Calculated properties

Task: estimate the DFT-r2SCAN result for tetragonal SnYP2 (P4/mmm).
Answer: cell volume V 90.44 Å³, number of formula units Z 1 and volume per atom 22.61 Å³